DFT results

Calculations on Al2ZnAs4 (Pna2_1) (temperature: 300, bands: hse06, carriers: holes, doping: 19) with strained cells' stresses (r²SCAN) yield a P-wave modulus M as provided to AMSET of 114 GPa.